Compound & Symmetry & Case & Method & Result \\
\hline
Ag2ZnGeSeS3 & Cm & - & r2SCAN meta-GGA & lattice thermal conductivity along a at 300 K by the Boltzmann equation in r2SCAN 1.04 W/(m K); lattice thermal conductivity along b at 300 K by the Boltzmann equation in r2SCAN 1.09 W/(m K); lattice thermal conductivity along c at 300 K by the Boltzmann equation in r2SCAN 0.83 W/(m K); free path beyond which half of the heat is carried at 300 K by the Boltzmann equation in r2SCAN 5.6 nm; mean lattice thermal conductivity with one isotope of each element at 300 K by the Boltzmann equation in r2SCAN 0.96 W/(m K); share of the heat-carrying phonons' scattering that is by four-phonon collisions in r2SCAN at 300 K 24.4 % \\
Ru$_4$Ni & No. 71 & (010) slab, film thickness 3.7 Å & GGA-PBEsol & work function 4.99 eV \\